Computed values

r²SCAN+rVV10 predicts that LiMnGeF7 (space group P-3) has a conventional cell volume (Z = 6) of 661.2 Å³ and a volume per atom of 11.02 Å³.